Formula	Symmetry	Case	measured	Theory	Remark	Result
Nb3Cr8Al	R3m	-	-	r²SCAN	-	perceptual lightness L* 84; CIELAB a* (+ red, − green) -1; b* value 2; metric chroma C*ab 2
Pd₄In₃Al	R3, No. 146	-	-	r²SCAN	-	Pd 4d PDOS at EF (states/eV/Pd atom) 0.17; In 5s PDOS at EF (states/eV/In atom) 0.085; In 5p PDOS at EF (states/eV/In atom) 0.30; Al 3p PDOS at EF (states/eV/Al atom) 0.31
TiP₂S₆	R3, No. 146	-	-	r²SCAN+rVV10	-	elastic constant C11 78.6 GPa; elastic constant C12 22.0 GPa; elastic constant C13 2.3 GPa; elastic constant C33 30.3 GPa; elastic constant C44 7.8 GPa; elastic constant C14 -0.4 GPa
Sr2NiO2F2	I4/mmm	-	-	r²SCAN	-	volume 14 Å3/atom
K₂PbHfTe₄	P2/m, No. 10	at a pressure of 1 GPa	-	BLYP	-	calculated Eg^dir 0.569 eV
Li₃GaN₂	Ia3̄, No. 206	-	density 3.35 g/cm³ (cubic, experimental, not X-ray density)	r²SCAN	-	energy above hull (E_hull) 0.0 meV/atom; cohesive energy of the solid 3.52 eV per atom; density 3.61 g/cc
La₂Au₄SnBi	P3̄m1, No. 164	-	-	r²SCAN	-	real dielectric function ε1(633 nm) -4.4; imaginary relative permittivity (2nk) at 633 nm 18
Dy₂(SO₃)₂(SO₄)·2H₂O	C2/c, No. 15	-	-	r²SCAN	4f levels left out	calculated direct gap Eg^dir 5.73 eV
C₆H₂NF₅	Cc, No. 9	-	-	r²SCAN+rVV10	-	heat capacity per unit mass at constant volume and 298 K 0.994 J/(g K)
MgTiTeO₆	P4₂nm, No. 102	-	-	PBE0	-	heat of formation -2.2 eV per atom
WPt₄	I4/m, No. 87	-	-	r²SCAN	-	heat of formation -0.3 eV per atom
Ca₂BiHfO₆	R3, No. 146	-	-	r²SCAN	without LO-TO splitting	highest phonon wavenumber at q = 0 (without LO–TO splitting) 669 1/cm
Hf₃N	P6₃22, No. 182	-	-	PBEsol with spin–orbit coupling	-	Tc (μ* = 0.10) 0.00 K; Tc (μ* = 0.16) 0.00 K
La₂MgZn₃In₄	P4̄m2, No. 115	-	-	r²SCAN	-	C_abs/V of a small sphere in water (400–700 nm) 13 μm²/μm³; C_abs/V of a small sphere in water (700–1350 nm) 4.6 μm²/μm³
Cmm2 V2MoO8(010) on F-43m GaAs(110)	-	-	-	r²SCAN+rVV10 with HSE06 band edges	-	valence band offset of V₂MoO₈ with respect to GaAs -0.88 eV; conduction band offset of V₂MoO₈ with respect to GaAs -0.24 eV
Hf2AlGe	P21/m	-	-	r²SCAN	-	heat of formation -0.6 eV per atom